Computed values

Cs2KFe(CN)6 (P21/c) by r2SCAN → mean spins with what they induce (Fe) 1 μB
CaLi2SiO4 (No. 121) by r2SCAN (remark: without LO-TO splitting) → top optical phonon 889 cm-1
Ta/InGaP2 (110) interface by r2SCAN → interface energy -0.52 J/m²
CaGaO(BO3) (Ccc2), self-trapped hole by r2SCAN → trapping energy 1.03 eV, level above valence band 2.38 eV, distortion energy 1.35 eV, hopping barrier 0.20 eV
amorphous AlN, As on Al's site by HSE06 (remark: this method missed its lab check in oxides; a learned potential made the glass; often inside a band) → standard deviation over sites of the vertical level above valence band (charge +1 to +2) 0.29 eV
Sc2Tl (P63/mmc) by r2SCAN → electrons per atom (filled shells, Sc 3d) 1.8, band centre from the Fermi level (filled shells, Sc 3d) -1.26 eV, electrons per atom (filled shells, Tl 6s) 1.4, band centre from the Fermi level (filled shells, Tl 6s) -7.24 eV, electrons per atom (filled shells, Tl 6p) 2.9, band centre from the Fermi level (filled shells, Tl 6p) -1.95 eV
Zn2SrSb2 (No. 164), Al substituting for Zn by HSE06 → transition level above valence band (+1/0) 0.38 eV, transition level below conduction band (+1/0) 0.00 eV
TiZnInGa (Pmmm) by r2SCAN → electrons per atom (filled shells, In 5p) 2.5, band centre from the Fermi level (filled shells, In 5p) -4.19 eV, electrons per atom (filled shells, Ga 4s) 1.2, band centre from the Fermi level (filled shells, Ga 4s) -6.97 eV, electrons per atom (filled shells, Ga 4p) 2.6, band centre from the Fermi level (filled shells, Ga 4p) -3.82 eV
Na2ClBr (No. 166) by r2SCAN → calculated smallest direct gap 5.105 eV
InNiLa2O6 (No. 14) by r²SCAN+U → effective density of valence states at 300 K 2.5e+19 per cm³, distance to the next valence band of its spin 0.61 eV, distance to the valence top of the other spin 0.72 eV
Lu3As2Se (No. 164) by r2SCAN → band centre from the Fermi level (filled shells, As 4p) -3.59 eV, electrons per atom (filled shells, Se 4p) 4.6, band centre from the Fermi level (filled shells, Se 4p) -5.22 eV
Mg2Pd3Au3 (Pmmm) by r2SCAN → shear modulus 55.1 GPa, Young's modulus 146 GPa, Poisson ratio 0.33, density 12.4 g/cm³, hydrostatic bulk modulus 140 GPa, universal anisotropy index 0.75
SnPt2S6 (No. 12), Sb substituting for Sn, in the growth that favours it most by r²SCAN+rVV10 with HSE06 band edges → formation energy with Fermi level in mid gap 0.10 eV
NbAgO3 (No. 63), electrons in the conduction band by r²SCAN + spin-orbit coupling → highest power factor over relaxation time (with a coefficient of at least 100 microvolt per K, 300 K) 21 ×10¹⁰ W/(m K² s)
Ca3SrS4 (No. 123), -0.75% uniaxial strain along [110] by PET-OMat-S (machine-learned potential) → lowest optical phonon at the zone centre (negative if imaginary) 73.87 cm⁻¹
RuVTa (No. 107) by r2SCAN → interband ε2 (0.5 eV) 103, interband ε2 (0.75 eV) 59, interband ε2 (1 eV) 39, interband ε2 (1.25 eV) 30, interband ε2 (1.5 eV) 27, interband ε2 (2 eV) 31
AgBr (110) (Fm-3m) deposited on CuInSe2 (110) (I-42d) by r²SCAN+rVV10 → work of separation 0.715 J/m², shortest distance across 2.65 Å, interface dipole 0.167 eV
α-Np by r2SCAN → states at the Fermi level per eV per atom of its element (Np 6d) 0.20, states at the Fermi level per eV per atom of its element (Np 5f) 1.71
Ru3Co3Y2B4 (No. 10) by r²SCAN + spin-orbit coupling → spin magnetisation 0.08 T
orthorhombic BaSi2 (No. 62), In substituting for Si, site 4c at 0.41 0.25 0.59, in the growth that favours it most by r²SCAN with HSE06 band edges → formation energy with Fermi level in mid gap 0.96 eV
CrCs2Cl2F4 (No. 139) by r²SCAN+U+rVV10 → energy above hull 51 meV/atom, density 3.93 g/cm³
CrB-type CoY by r2SCAN → lowest optical phonon at the zone centre (negative if imaginary) 93.09 cm⁻¹
Sn (100) coating on TiO2-terminated SrTiO3 (001) by r²SCAN+rVV10 → spacing 2.38 Å
stannite SnHgCu2Se4 by r2SCAN → rms displacement at 298 K (Se, c) 0.112 Å, rms displacement at 298 K (Se, perpendicular to c) 0.112 Å
BaGa2PbO6 (R-3) by r2SCAN → lowest optical phonon at the zone centre (negative if imaginary) 68.67 cm⁻¹
Co2Na2B12O21 (No. 15) by r²SCAN+U → calculated least direct gap 3.59 eV
KBe2PH2 (Cmcm) by r²SCAN shifted to the HSE06 gap → refractive index at long wavelengths 2.06, electronic permittivity 4.25, refractive index at 589 nm 2.14, birefringence at long wavelengths 0.100, birefringence at 589 nm 0.122, Abbe number 18
SnAlSr2 (No. 11) by r2SCAN → states at Fermi level with spin-orbit coupling 0.48 per eV per atom
Ca2Pd2In (Cmmm) by r2SCAN → interband ε2 (3 eV) 6.9, interband ε2 (5 eV) 4.3
CdWSbO6 (P42nm) by r²SCAN+U → field gradient Vzz (Cd) -8.73 ×10²¹ V/m², field gradient's asymmetry (Cd) 0.57, field gradient Vzz (W) -13.8 ×10²¹ V/m², field gradient's asymmetry (W) 0.48, field gradient Vzz (Sb) -11.2 ×10²¹ V/m², field gradient's asymmetry (Sb) 0.62
AgK2Sb3O9 (No. 201), vacant Ag site by r²SCAN with HSE06 band edges (remark: further charges may be stable) → unpaired electrons (charge 0) 1, unpaired electrons (charge -1) 0.00
NbCs2Te3 (No. 63) by r²SCAN+rVV10 → net moment 0.17 μB/atom